## Ca2NiGe2 (C2/m)
DFT-r2SCAN results
Ni–Ge nearest-neighbor distance: 2.41 Å
Ca–Ge nearest-neighbor distance: 2.99 Å

## C$_{14}$H$_{10}$Li$_2$O$_6$ (P2$_1$/c)
r2SCAN+rVV10 results
electron effective mass: 2.90 m_e

## NiAlCrO$_4$ (P4$_1$22)
r2SCAN+U shifted to the HSE06 gap results
direct optical absorption onset E$_{onset}$ at 1 μm⁻¹: 5.08 eV
calculated excess of the optical onset over the energy gap: 0.13 eV
direct optical absorption onset E$_{onset}$ at 10 μm⁻¹: 5.32 eV
direct optical absorption coefficient α at λ = 589 nm: 0.00 per μm
maximum theoretical PV efficiency for a 0.5-micrometer-thick absorber (direct absorption only): 0.0 %

## Zr$_2$NbIr$_9$ (P4/mmm)
DFT-r2SCAN results
unscreened free-electron (Drude) plasma energy: 5.61 eV
minimum principal-axis bare plasma energy ħω_p,min: 5.39 eV
energy of the lowest plasmon mode: 13.64 eV
solar absorptance at zero transmittance: 40 %
light transmittance τ$_v$ of a 10 nm layer: 15 %
spectral extent of optical hyperbolicity: 0.00 eV